Crystal	Space group	Method	Total magnetic moment per formula unit [μB]
tetragonal MnCu8	#139	r2SCAN+rVV10	0.00